Computed values

* Pb(HF2)F3 [C2/c]: r2SCAN+rVV10 splitting of the top two valence bands 0.00 eV
* BaAg2GeTe3S [No. 1]: r2SCAN+rVV10 splitting of the top two valence bands 0.91 eV
* C13H16O2 [No. 4]: r2SCAN+rVV10 splitting of the top two valence bands 0.00 eV
* Ag2InF5 [Cmcm]: r2SCAN meta-GGA splitting of the top two valence bands 0.08 eV
* Y2PbAt2 [No. 166]: r2SCAN+rVV10 splitting of the top two valence bands 0.00 eV
* Na3OsN3 [No. 63]: r2SCAN meta-GGA splitting of the top two valence bands 0.19 eV
* Cs3Al2F9 [No. 194]: r2SCAN meta-GGA splitting of the top two valence bands 0.00 eV
* Rb2Si2S5 [C2/c]: r2SCAN+rVV10 splitting of the top two valence bands 0.00 eV